Computed values

## V$_5$CaO$_7$ (P2$_1$, monoclinic), (10$\bar{1}$) facet
r2SCAN+U results
remark: with the NH3 split
NH$_3$ adsorption energy at a metal or metalloid cation site: -1.90 eV